Computed values

Cd5HgSe6 (space group P3m1)
functional: r2SCAN
remark: doubtful
κL along the c axis at 300 K: 1.502 W/m-K